DFT results

According to optPBE-vdW, monoclinic AsAt3P2Sr6 (C2/c) has a direction-averaged hole mass m_h (harmonic mean) of 0.609 m0.
At the r²SCAN level, hexagonal GaGe5Mn6Sc (P-6m2) shows a net spin moment of 0.00 Bohr magnetons per atom.
According to r2SCAN+SOC, RbCsNa2SeS (Imm2) has a direction-averaged hole mass m_h (harmonic mean) of 1.235 m0.
At the r2SCAN+U+rVV10 level, monoclinic Br6LiMn2Rb (C2/c) shows a magnitude of C_Q(Li) of 0.042 MHz, a highest pure quadrupole resonance frequency of lithium of 0.023 MHz, a principal EFG component V_zz at the Mn site of 2.22 ×10²¹ V/m², an electric field gradient asymmetry η at the manganese nucleus of 0.79, a magnitude of C_Q(Mn) of 17.7 MHz and a highest pure quadrupole resonance frequency of manganese of 4.84 MHz.
At the r2SCAN+rVV10 with HSE06 band edges level, F-43m SiGe(110) on Cmcm Ca3VN3(001) shows a valence band lineup (SiGe measured from Ca3VN3) of 1.10 eV and a conduction band lineup (SiGe measured from Ca3VN3) of 0.20 eV.
At the r2SCAN with HSE06 band edges level, a niobium dopant on a uranium site in rhombohedral O12Tm6U (R-3) shows a zero-phonon line (ZPL) for electron capture at q = 0 of 2.79 eV, an E_rel (e⁻ capture at q = 0) of 1.19 eV, a mean phonon energy of the q → q − 1 electron-capture transition with q = 0 of 47 meV, a lower-bound estimate of the Huang–Rhys parameter S for electron trapping in charge state 0 of 25.2, a classical electron capture barrier for charge state 0 of 0.54 eV and a PL peak position for radiative electron capture by the 0 charge state of 1.60 eV.
According to PBEsol+DMFT at 600 K, tetragonal FN2Ti2 (I4/mmm) has a magnetic-ion character at the poorer band edge in DMFT, set to 0 if gapless or if a wide band determines the gap of 0.00 %.
According to r²SCAN, K3TaO4 (Fmm2) has a r2SCAN band gap without spin-orbit coupling of 4.66 eV.
According to HSE06 with spin–orbit coupling, holes in Cs2KAl3F12 (R-3m) (remark: The holes are so heavy that they may hop rather than move in bands, which the calculation assumes) has a thermopower at 900 K for a doping level of 1e+18 cm⁻³ of 926 μV/K, a thermopower at 900 K for a doping level of 1e+19 cm⁻³ of 727 μV/K, a thermopower at 900 K for a doping level of 1e+20 cm⁻³ of 529 μV/K and a thermopower at 900 K for a doping level of 1e+21 cm⁻³ of 330 μV/K.
According to r²SCAN, tetragonal Ca2IrRh3Sb4 (P-4m2) has a density of states at the Fermi energy of 0.54 per eV per atom.
At the r2SCAN+rVV10 level, tetragonal As5Ca8Se (I-4) shows an arsenic 4s occupation number per atom of 1.8, an As 4s-band center vs. E_F (occupied states) of -9.33 eV, an arsenic 4p occupation number per atom of 4.9, an As 4p-band center vs. E_F (occupied states) of -1.17 eV, a selenium 4p occupation number per atom of 5.4 and a Se 4p-band center vs. E_F (occupied states) of -2.83 eV.
According to r2SCAN with HSE06 band edges, Mg on Sc's site in Sc2Se3 (Fddd) (site 16g at 0.12 0.12 0.38, in the growth that favours it most) has a ΔE_f(q = 0) with the Fermi energy at the VBM of 0.90 eV and a ΔE_f(q = -1) with the Fermi energy at the VBM of 0.92 eV.
According to r2SCAN+rVV10, amorphous Si66C34 at 2.531 g/cm³ (remark: a learned potential made the glass) has a Young's modulus E of 180.476 GPa, a bond length (mean) of 2.072 Å, a formation energy per atom of 0.245 eV/atom and a pressure of -5.881 GPa.
According to r2SCAN+rVV10, cubic MgPd (110) grown on cubic CdTe (110) has a minimum interfacial distance of 2.69 Å and a dipole-induced potential shift at the interface of -0.374 eV.
According to r2SCAN+rVV10, hexagonal MoP (10-10) grown on cubic AlAs (110) (remark: this method failed a lab check: work of separation) has an interfacial work of separation of 1.14 J/m^2.
According to r2SCAN+DMFT at 600 K with a fixed double counting, paramagnetic, tetragonal CoGePd2 (I4/mmm) (double counting: fixed, bands: r2scan, kelvin: 600) has a calculated paramagnetic-phase band gap from dynamical mean-field theory of 0.0 eV, a maximum persistent local moment μ_loc (one Cartesian component, paramagnetic DMFT) of 1.26 μB and a largest DMFT instantaneous on-site magnetic moment (z component) of 1.71 μB.
According to r²SCAN, orthorhombic LiNa3O7P2 (C2221) has a powder SHG coefficient of 0.09 pm/V, a largest nonlinear optical coefficient d with fundamental and second harmonic polarised in the same direction of 0.12 pm/V and a Miller coefficient of 0.038 pm/V.
At the r²SCAN level, cubic Fe4Hf3NbSn4 (P-43m) shows a net spin moment of 0.58 Bohr magnetons per atom.
At the r2SCAN with spin–orbit coupling level, holes in triclinic Bi2CaF12 (P-1) (remark: The holes are so heavy that they may hop rather than move in bands, which the calculation assumes) shows a thermopower at 300 K for a doping level of 1e+18 cm⁻³ of 868 μV/K, a thermopower at 300 K for a doping level of 1e+19 cm⁻³ of 670 μV/K, a thermopower at 300 K for a doping level of 1e+20 cm⁻³ of 472 μV/K and a thermopower at 300 K for a doping level of 1e+21 cm⁻³ of 275 μV/K.
At the r2SCAN+U level, monoclinic Ba2O9V3 (P21) shows a conduction-band effective mass of 4.20 m0.
According to r2SCAN+rVV10, orthorhombic AuCeKS3 (Cmcm) has a mean atomic volume of 24.5 Å³ per atom.
At the r²SCAN level, Ni3PtZn4 (Pmmm) (remark: metallic, and in good metals electrons carry most of the heat) shows an electronic thermal conductivity from the Wiedemann–Franz law at 300 K of 160 W/(m·K), a ratio of bulk modulus to shear modulus of 2.54, a longitudinal wave speed c_L of 5.01 km s⁻¹, a transverse speed of sound of 2.54 km s⁻¹, a mean sound velocity v_m of 2.85 km s⁻¹, a T_D of 368 K and a κ_L,min of 1.1 W/(m·K).
At the HSE06 level, triclinic AgF8K2Sn (P-1) shows a calculated minimum direct energy gap of 3.05 eV and a calculated band gap in the presence of spin-orbit coupling of 3.00 eV.
According to r2SCAN with HSE06 band edges, interstitial oxygen in monoclinic GeO6Te2 (P21/c) (remark: further charges may be stable) has a (+/0) level relative to the valence band maximum of 1.03 eV, a donor ionization energy (+/0) of 4.35 eV, a (0/2−) level relative to the valence band maximum of 3.25 eV and a (0/2−) level's depth below the conduction band minimum of 2.13 eV.
At the r²SCAN level, Rb2PaF6 (P42/mnm) shows a Pa spin moment magnitude (with SOC) of 0.74 μB and a total spin magnetization with SOC of 0.95 μB per formula unit.
At the r2SCAN+rVV10 level, monoclinic PaRb2S6Y2 (C2/m) shows a conduction-band effective mass of 1.50 m0.
According to r²SCAN, a (131)-oriented orthorhombic InPdSn surface (Fmmm) has a specific surface energy of 0.74 J/m^2.
At the r2SCAN+rVV10 level, spinel CaS4Y2 (at T = 300 K) shows a lattice contribution to the thermal conductivity of 5.4 W/(m·K), an isotopically pure κ_ph of 5.4 W/(m·K), a phonon thermal conductivity for a grain size of 100 nm of 3.2 W/(m·K), a phonon thermal diffusivity D_ph of 3.8 mm²/s, a constant-volume heat capacity of 1.42 MJ/(m³ K) and an anharmonic linewidth/frequency (heat-capacity-weighted, %) of 1.3.
According to LDA, Ta2Nb3CN4 (P3m1) has an E_form of -1.52 eV/atom.
At the r²SCAN level, tetragonal Be12Ta (I4/mmm) shows an E_form of -0.15 eV/atom.
At the r2SCAN+U level, mawbyite (As2Fe2H2O10Pb) shows a calculated minimum direct energy gap of 2.32 eV and a calculated band gap in the presence of spin-orbit coupling of 2.27 eV.
At the HSE06 level, tetragonal CsLi2RbTe2 (P4mm) shows a calculated band gap of 2.98 eV.